Calculations on intermetallic Na₅Sr₃ [P4/mmm] with r²SCAN yield a real part of the relative permittivity at 633 nm of -8.6 and an imaginary part of the dielectric function at 633 nm of 2.1.
With r²SCAN+rVV10, we obtain for Ia-3 Sc2O3(100) on Fm-3m K2SnCl6(100) a work of separation per unit area of 0.845 J m⁻², a shortest interfacial contact distance of 2.50 angstrom and an interface dipole potential of 0.724 eV.